DFT results

## WS2/MoTe2 bilayer
HSE06 with r2SCAN's spin-orbit shift results
computed band gap Eg of MoTe2: 1.37 eV
computed band gap Eg of WS2: 2.04 eV